Simulation summary

Task: estimate the DFT (PBEsol) result for tetragonal AuCuIn(110) surface (I4mm) (9.6 Å film) (remark: doubtful).
Answer: work function 4.58 eV

Task: estimate the r²SCAN with HSE06 band edges result for interstitial O in cubic CaSc2O4 (Fd-3m) (in the growth that favours it most) (remark: further charges may be stable).
Answer: formation energy with Fermi level at valence band top (charge 0) 1.90 eV and formation energy with Fermi level at valence band top (charge -2) 7.44 eV

Task: estimate the DFT (r2SCAN) result for orthorhombic LaMg2Ru (Pnma).
Answer: mean interband ε2 from 800 to 2500 nm 27

Task: estimate the r²SCAN and r²SCAN+rVV10 result for rhombohedral CdS (R3m).
Answer: electronic permittivity 5.44, ionic permittivity 3.37, refractive index 2.33, birefringence 0.005, reflectance below the gap 0.160 and electronic polarisability 7.13 Å³ per formula unit
As measured, CdS (P63mc) has an electronic permittivity of 5.24, a refractive index of 2.5 (average index) and a size of the birefringence of 0.023 (cadmium yellow pigment).

Task: estimate the r²SCAN+rVV10 result for orthorhombic SrInI3 (Cmcm).
Answer: nearest neighbours (Sr–I) 3.23 Å and nearest neighbours (In–I) 3.39 Å

Task: estimate the r²SCAN+SOC result for trigonal HgGaTeCl (P3m1).
Answer: valence spin splitting 2 meV and conduction spin splitting 75 meV

Q: What does r²SCAN+rVV10 and r²SCAN give for Sm3Au3Sb4 (I-43d) (remark: signs depend on the cell's orientation)?
A: The piezoelectric stress coefficient (e14) is -0.70 C/m².

Q: What does r²SCAN+rVV10 with HSE06 band edges give for SrAs (10-10) (P-62m) on RuSb2 (010) (Pnnm)?
A: The valence offset (film less substrate) is -0.122 eV and the conduction offset (film less substrate) is -0.0726 eV.

Q: What does DFT (r2SCAN) give for monoclinic Sr2CuP2 (C2/m)?
A: The field gradient Vzz (Cu) is 9.64 ×10²¹ V/m², the field gradient's asymmetry (Cu) is 0.23, the quadrupole coupling size (Cu) is 51.3 MHz and the highest NQR line (Cu) is 25.9 MHz.

Q: What does hybrid DFT (HSE06) give for Tl2NpPuSe4 (P2/m)?
A: The calculated least direct gap is 1.84 eV.

Q: What does r²SCAN+D3(BJ) give for rhombohedral CaZn2WO6 (R3) (remark: without LO-TO splitting)?
A: The highest zone-center phonon frequency is 831 cm⁻¹.

Task: estimate the DFT (r2SCAN) result for the 121Sb Mössbauer spectrum of AgBi2SbO6 (R3).
Answer: isomer shift against InSb (Sb) 7.22 mm/s, quadrupole coupling (Sb) -1.16 mm/s, field gradient Vzz (Sb) 2.66 ×10²¹ V/m² and field gradient's asymmetry (Sb) 0.00

Task: estimate the r²SCAN+rVV10 result for monoclinic K2Tl3GaI6 (C2/m).
Answer: quadrupole coupling size (Ga) 2.86 MHz and highest NQR line (Ga) 1.47 MHz

Task: estimate the RPA@r²SCAN result for orthorhombic NbCr5RuPd (Pmm2) (remark: doubtful: it includes the strain energy of another functional's geometry).
Answer: energy of mixing from Cr6RuPd and Nb6RuPd in the Pm-3 structure 19.66 meV/atom

Q: What does r²SCAN+SOC give for GeSi (Pmma)?
A: The valence split off energy is 0.18 eV, the valence spin splitting is 0.00 meV, the valence spin splitting coefficient α is 0.00 eV Å, the conduction spin splitting is 0.00 meV and the conduction spin splitting coefficient α is 0.00 eV Å.

Q: What does DFT (r2SCAN) give for tetragonal Co2Rh3Be4 (I4/mmm)?
A: The density is 8.27 g/cm³, the energy above competing phases is 42 meV/atom, the cohesive energy is 5.01 eV/atom and the states at Fermi level is 0.42 per eV per atom.

Q: What does DFT (r2SCAN) give for Mg2Co2Ge (P4/mbm)?
A: The volume is 15.1 Å³ per atom.

Task: estimate the r²SCAN with HSE06 band edges result for the H interstitial in monoclinic ZnAs2 (in the growth that favours it most).
Answer: formation energy with Fermi level at valence band top (charge +1) 1.23 eV and formation energy with Fermi level at valence band top (charge -1) 2.30 eV

Q: What does DFT (r2SCAN) give for LaInTeO6 (P312)?
A: The energy above hull is 13 meV/atom, the cohesive energy is 5.00 eV/atom, the density is 6.11 g/cm³ and the formation energy with spin-orbit coupling is -2.140 eV/atom.

Q: What does r²SCAN+rVV10 give for cubic Ag3InTiSe4 (P-43m) (remark: without LO-TO splitting)?
A: The highest zone-center phonon frequency is 303 cm⁻¹.

Q: What does DFT (r2SCAN) give for orthorhombic SrDy2S4 (Pnma)?
A: The electronic permittivity is 5.53, the ionic permittivity is 10.4, the refractive index is 2.35, the birefringence is 0.077, the reflectance below the gap is 0.163 and the electronic polarisability is 24.7 Å³ per formula unit.

Task: estimate the r²SCAN+rVV10 result for Pb2In3PaSe6 (C2/m).
Answer: mean Bader basin volume (Pb) 26.0 Å³, mean Bader basin volume (In) 28.8 Å³, mean Bader basin volume (Pa) 20.5 Å³ and mean Bader basin volume (Se) 32.6 Å³

Task: estimate the r²SCAN+SOC result for trigonal ZnMnF6 (P-31c).
Answer: spin magnetisation 0.38 T
When ZnMnF6 (LiSbF6 type, R-3) is measured, the saturation moment per atom is 0.359 μB (4.2 K, magnetization vs 1/H).

Task: estimate the r²SCAN+rVV10 result for CaAg2PuCl8 (P2/m).
Answer: electron density of states mass 19 m_e, effective density of conduction states at 300 K 2e+21 per cm³, distance to the next conduction band of its spin 0.07 eV, hole mass 4.3 m_e, hole density of states mass 9.0 m_e and effective density of valence states at 300 K 6.8e+20 per cm³

Task: estimate the DFT (r2SCAN) result for monoclinic La2ScAlS6 (P2_1/c).
Answer: field gradient Vzz (La) -7.37 ×10²¹ V/m², field gradient's asymmetry (La) 0.16, quadrupole coupling size (La) 36.7 MHz, highest NQR line (La) 7.84 MHz, field gradient Vzz (Sc) 1.76 ×10²¹ V/m² and field gradient's asymmetry (Sc) 0.30

Task: estimate the r²SCAN+rVV10 result for Ba2AgAlS4 (P21/c).
Answer: mean on site force constant (Ag) 52 N/m, mean on site force constant (Ba) 71 N/m, mean on site force constant (Al) 203 N/m and mean on site force constant (S) 110 N/m

Task: estimate the DFT (PBEsol) result for orthorhombic Li3Zr3PdPt2Ga3 (Imm2).
Answer: bulk modulus 137 GPa

Task: estimate the DFT (r2SCAN) result for tetragonal Cr3Fe2N (P4_12_12).
Answer: volume 11.1 Å³ per atom

Task: estimate the EAM (force field) result for cubic TaCoNiPt (F-43m).
Answer: lowest optical phonon at the zone centre (negative if imaginary) 125.9 cm⁻¹

Task: estimate the hybrid DFT (HSE06) result for RbKTcCl6 (P-31c).
Answer: calculated band gap 3.40 eV

Q: What does r²SCAN with HSE06 band edges give for interstitial S in CuSCN (P63mc)?
A: The unpaired electrons (charge 0) is 0.00, the unpaired electrons (charge -1) is 1 and the unpaired electrons (charge -2) is 0.00.

Task: estimate the r²SCAN with HSE06's shift result for amorphous Ge28Sb12Se60 (remark: a learned potential made the glass; this method failed a lab check: Tauc gap, between like materials).
Answer: calculated Tauc gap 1.45 eV